First-principles data

[r2SCAN+rVV10] SnGeAs4Te8 (C2/m): unit cell volume = 798.3 Å³, number of atoms in the cell = 28
[HSE06+D3] orthorhombic ZnGeN₂ (Pna2₁, No. 33): unit cell volume (Z = 4) = 177.8 Å³
[PBE] Sc2V3Sn (P63/mmc): unit cell volume (12 atoms) = 217.6 Å³
[HSE06] VWAl (Cmcm, No. 63): unit cell volume (Z = 4) = 172.9 Å³, volume per atom = 14.41 Å³